* CuIn8La2 [P4/mmm]: r2SCAN ε_2^inter(0.5 eV) 107, ε_2^inter(0.75 eV) 58, ε_2^inter(1 eV) 39, ε_2^inter(1.25 eV) 37, ε_2^inter(1.5 eV) 36, ε_2^inter(2 eV) 23
* AlCCr2 [R3m]: r2SCAN ε_2^inter(0.5 eV) 31, ε_2^inter(0.75 eV) 23, ε_2^inter(1 eV) 22, ε_2^inter(1.25 eV) 23, ε_2^inter(1.5 eV) 25, ε_2^inter(2 eV) 19
* CoPdRe6 [P-6m2]: r2SCAN ε_2^inter(3 eV) 38, ε_2^inter(5 eV) 15
* ordered W0.25Mo0.75B [Amm2]: r2SCAN ε_2^inter(3 eV) 12, ε_2^inter(5 eV) 18
* OSbSe2Y [P4/nmm]: r²SCAN+rVV10 ε_2^inter(3 eV) 5.0, ε_2^inter(5 eV) 5.3
* Ga6Ru [Cmcm]: r2SCAN ε_2^inter(0.5 eV) 52, ε_2^inter(0.75 eV) 49, ε_2^inter(1 eV) 45, ε_2^inter(1.25 eV) 39, ε_2^inter(1.5 eV) 42, ε_2^inter(2 eV) 41
* Au7BaPd5 [Imm2]: r2SCAN ε_2^inter(3 eV) 10, ε_2^inter(5 eV) 5.7
* AgSr2Zn [P2_1/m]: r2SCAN ε_2^inter(3 eV) 3.9, ε_2^inter(5 eV) 2.3